Calculated properties

Formula, Space group, System, Method, Result
Ti3Ta3Mn6Ge5Si, Amm2, -, DFT-r2SCAN, cell volume per atom 15.0 Å³/atom
YZnGe, P63/mmc, "substitutional Ga on the Zn site (Ga(Zn)), 1-in-12 replacement", HSE03, density of states N(E) averaged over approximately E_F ± 0.4 eV 0.222 states/eV per atom